cubic TiSrO3 (Pm-3m)
functional: revTPSS
unit cell volume: 60.62 Å³
number of atoms in the cell: 5

ZrHfBa2O6 (P4/mmm)
functional: PET-MAD-S 1.6+D3(BJ) (machine-learned potential)
unit cell volume: 145.8 Å³
number of formula units Z: 1

Pt3RhBa4Si3Sb (R3)
functional: r2SCAN
unit cell volume (hexagonal axes, Z = 3): 935.6 Å³
volume per atom: 25.99 Å³

GaAg2NiLa4 (R-3m)
functional: PBEsol
unit cell volume (hexagonal axes): 595.9 Å³
number of atoms in the cell: 24

HfSe (P-6m2)
functional: r2SCAN
unit cell volume (2 atoms): 38.66 Å³

Ni2GeBi (Amm2)
functional: PBE
unit cell volume (Z = 2): 137.9 Å³
volume per atom: 17.24 Å³

C10H12N2O3S (P-1)
functional: r²SCAN+rVV10
unit cell volume: 513.0 Å³
number of atoms in the cell: 56

Tl2VF6 (Fm-3m)
functional: r2SCAN
unit cell volume: 616.9 Å³
number of atoms in the cell: 36

Ti (Fm-3m)
functional: PBE
unit cell volume: 69.22 Å³
number of atoms in the cell: 4

As (Pm-3m)
functional: PET-OMAD-S (machine-learned potential)
unit cell volume: 19.55 Å³
number of atoms in the cell: 1

PtBTe3 (R-3)
functional: r²SCAN+rVV10
unit cell volume (hexagonal axes, Z = 6): 723.0 Å³

Ir3WTi4 (I4/mmm)
functional: PET-OMat-S (machine-learned potential)
unit cell volume (Z = 2): 243.4 Å³

TaYN2O (Fmmm)
functional: MACE-MPA-0 (machine-learned potential)
unit cell volume (Z = 8): 502.9 Å³

NaOH·2H2O (Pmm2)
functional: r2SCAN
unit cell volume (Z = 2): 153.9 Å³

rhombohedral BN
functional: r²SCAN+rVV10
unit cell volume (hexagonal axes): 52.48 Å³
number of atoms in the cell: 6
volume per atom: 8.746 Å³

Hg3Mg2Te5 (I-4m2)
functional: SevenNet-0 (machine-learned potential)
unit cell volume: 720.4 Å³
number of formula units Z: 2

RbCsTeSe (P3m1)
functional: PET-OMat-S (machine-learned potential)
unit cell volume (4 atoms): 191.9 Å³

Cs2CoS2F (P-3m1)
functional: LDA
unit cell volume: 123.6 Å³
number of atoms in the cell: 6

YLaSbO2 (I4mm)
functional: MACE-MPA-0 (machine-learned potential)
unit cell volume (Z = 2): 213.1 Å³

Rh5Sr2B4 (Fmmm)
functional: r2SCAN
unit cell volume (44 atoms): 627.4 Å³
volume per atom: 14.26 Å³

spinel Cr2MnS4 (Fd-3m)
functional: r2SCAN
unit cell volume: 1032 Å³
number of formula units Z: 8
volume per atom: 18.43 Å³

LaCuSnS3 (Pmmn)
functional: PBEsol
unit cell volume: 261.7 Å³
number of formula units Z: 2
volume per atom: 21.81 Å³

Lu2CrSbO7 (P4122)
functional: r²SCAN+U
unit cell volume (44 atoms): 514.8 Å³

Al4CuPt (P4/mmm)
functional: LDA
unit cell volume (6 atoms): 98.77 Å³
volume per atom: 16.46 Å³